According to DFT (r2SCAN), intermetallic Zr35Ti36OsAl36 [R-3m] (non-spin-polarized) has an average volume per atom of 18 Å³ per atom.
At the SOGGA level, the (100) surface of plutonium platinum silicide (PuPt2Si2) [P4/nmm] (4.2 Å thick film) (remark: not the ground state) shows a net magnetic moment μ of 1.1 Bohr magnetons per atom.
At the hybrid DFT (HSE06) level, a Si-for-Ge substitution (Si_Ge) in amorphous GeO (atomic ratio Ge:O = 33.3:66.7) (remark: this method failed its lab check; a learned potential made the glass; only 3 of 6 sites gave a value; often metastable; the carrier often lies away from the defect) shows a σ[ε(0/-1)] over sites, level referenced to the VBM of 0.20 eV.
According to r2SCAN+rVV10, C10H16O2 [Cc] has a ΔEf of -0.3 eV atom⁻¹.
According to DFT (r2SCAN), potassium calcium iridium oxide (K3CaIr2O9) [P6_3/mmc] has a magnitude of ms(Ir) with SOC of 0.74 μB.
At the DFT (r2SCAN) level, calcium zinc silicide (Ca6ZnSi2) [Immm] shows a (ρλ)_max (worst transport axis) of 124 ×10⁻¹⁶ Ω m² and a transport spin polarisation of -15 %.
According to DFT (r2SCAN), lanthanum cerium copper sulfide (LaCeCuS4) [P2_1/m] has a ΔEf of -1.8 eV atom⁻¹.
At the DFT (r2SCAN) level, GdAu2In [Fm-3m] shows a g(EF) of 0.41 per eV per atom.
According to DFT (r2SCAN), sodium lanthanum neodymium telluride (Na3LaNd2Te6) [C2/m] has a hole Fröhlich polaron binding energy of 35 meV and a Fröhlich binding energy for electrons of 31 meV.
At the DFT (r2SCAN) level, intermetallic Rh2TiIn [I4/mmm] shows a number of 4d electrons per rhodium atom in filled states of 8.4, an EF-referenced center of mass of the occupied Rh 4d partial DOS of -2.91 eV, a number of 3d electrons per titanium atom in filled states of 2.7, an EF-referenced center of mass of the occupied Ti 3d partial DOS of -2.57 eV, a number of 5s electrons per indium atom in filled states of 1.1 and an EF-referenced center of mass of the occupied In 5s partial DOS of -6.84 eV.
At the DFT (r2SCAN) level, calcium magnesium tungsten nitride (Ca2MgWN4) [Pmn2_1] (remark: signs depend on the cell's orientation) shows an ionic Pockels coefficient r33 of 0.67 pm/V, an ionic Pockels coefficient r13 of -0.40 pm/V, an ionic Pockels coefficient r23 of -0.37 pm/V, an ionic Pockels coefficient r51 of -0.15 pm/V and an ionic Pockels coefficient r42 of 0.03 pm/V.
According to DFT (r2SCAN), sodium oxide (NaO2) [Pbca] has an average Bader charge of Na of 0.89 e and an average Bader charge of O of -0.45 e.
According to DFT (r2SCAN), CaIn2Ga4 [Cmcm] has a mass density of 5.83 g/cm³.
According to r2SCAN+rVV10, sodium cadmium phosphide (Na4CdP2) [R-3m] has an rms vibrational amplitude of sodium along a single axis at T = 0 K of 0.076 Å, an rms vibrational amplitude of cadmium along a single axis at T = 0 K of 0.049 Å and an rms vibrational amplitude of phosphorus along a single axis at T = 0 K of 0.058 Å.
According to hybrid DFT (HSE06), a random alloy of La2MgRh0.75Ti0.25O6 [P21/c] has a calculated band gap of 1.6 eV.
According to PET-MAD-S 1.6 (machine-learned potential), InAlAsP [P222_1] has a ΔEf of -0.5 eV atom⁻¹.
According to DFT (r2SCAN), intermetallic Cu3Sn [R-3m] has a Fermi-level DOS projected onto Cu 3d orbitals (per eV per Cu atom) of 0.082, a Fermi-level DOS projected onto Sn 5s orbitals (per eV per Sn atom) of 0.11 and a Fermi-level DOS projected onto Sn 5p orbitals (per eV per Sn atom) of 0.37.
At the r2SCAN+rVV10 shifted to the HSE06 gap level, C4H14CoN2O6P2 [C2/c] shows a direct optical absorption onset E_onset at 1 μm⁻¹ of 5.35 eV, a calculated E_onset − Eg of 0.00 eV, a direct optical absorption onset E_onset at 10 μm⁻¹ of 7.92 eV, a coefficient of direct absorption for 589 nm light of 0.00 per μm and an ideal solar cell efficiency η (thickness L = 0.5 μm, direct absorption) of 0.0 %.
According to r2SCAN+rVV10, intermetallic NaIn2Sn3 [P-3m1] has a net magnetic moment μ of 0.0 Bohr magnetons per atom.
At the r2SCAN+rVV10 level, Ag2ZnSnTe2S2 [Fmm2] (temp. 300 K) shows a cubic anharmonic force as a percentage of the harmonic force at classical thermal displacements of 24, a percentage contribution of four-phonon processes to the scattering of heat-carrying phonons of 31 and a percentage of κ_lat carried by phonon coherences of 10.
According to r2SCAN+U, La12CuNi5O24 [P-1] (remark: the magnetic order is undecided) has a net magnetic moment μ of 0.0 Bohr magnetons per atom.
At the MACE-MPA-0 (machine-learned potential) level, YPd5Te [P4/mmm] shows a modulus of rigidity (Hill average) of 35.08 GPa, a Young's modulus (Voigt–Reuss–Hill average) of 95.49 GPa, a C11 of 143.8 GPa, a C12 of 97.70 GPa, a C13 of 97.57 GPa and a C33 of 160.1 GPa.
According to r2SCAN + spin-orbit coupling, cesium vanadium bromide (Cs2VBr5) [I4mm] has a magnetic polarization J (spin only) of 0.08 T.
According to r2SCAN+rVV10, amorphous Sn-In-O (cation ratio Sn:In = 64:36) (remark: a learned potential made the glass) has a harmonic heat capacity at 500 K of 0.431 J/g·K and a harmonic heat capacity at 600 K of 0.445 J/g·K.
According to DFT (r2SCAN), zirconium titanium platinum nitride (Zr2TiPtN) [P4/mmm] has a calculated band gap of 0.0 eV.
According to DFT (r2SCAN), BaZnF6 [R-3m] has a slope of Eg versus pressure of -8.6 meV/GPa, a calculated slope of Eg versus the natural logarithm of volume of 0.47 eV, a calculated hydrostatic deformation potential of the lowest direct gap (dE/d ln V) of 0.33 eV, a fractional change in magnetic moment per fractional change in volume of 0.20 and a bulk modulus of 55.1 GPa.
At the DFT (r2SCAN) level, the (10-14) surface of TiW4C5 [R-3m] shows a surface energy γ of 3.5 J/m2.
At the DFT (r2SCAN) level, Y2RuGa6 [P-3m1] shows an imaginary part of the interband dielectric function at 0.5 eV of 64, an imaginary part of the interband dielectric function at 0.75 eV of 69, an imaginary part of the interband dielectric function at 1 eV of 42, an imaginary part of the interband dielectric function at 1.25 eV of 31, an imaginary part of the interband dielectric function at 1.5 eV of 29 and an imaginary part of the interband dielectric function at 2 eV of 23.
According to DFT (r2SCAN), the (0001) surface of MoAl5 [P6322] (ending in MoAl2 over 3 Al) has an E_vac − EF of 4.1 eV.
According to hybrid DFT (HSE06), vanadium sulfide (VS2) [I-4m2] has a calculated smallest direct gap of 0.48 eV.
According to DFT (r2SCAN), cubic BaFeO3 [Pm-3m] (under biaxial strain of -1.2% in the (111) plane) has a density of states within about 0.2 eV of the Fermi energy of 0.128 states/eV per atom, a spin polarisation in the vicinity of the Fermi level of 64.02 %, a max. atomic spin moment ms of 3.380 μB, an E_strain of 4.150 meV/atom and a ⟨σ∥⟩ (tension positive) of -4.622 GPa.
According to DFT (r2SCAN), intermetallic LuPb2 [I4/mmm] has an imaginary part of the interband dielectric function at 0.5 eV of 65, an imaginary part of the interband dielectric function at 0.75 eV of 28, an imaginary part of the interband dielectric function at 1 eV of 20, an imaginary part of the interband dielectric function at 1.25 eV of 26, an imaginary part of the interband dielectric function at 1.5 eV of 34 and an imaginary part of the interband dielectric function at 2 eV of 20.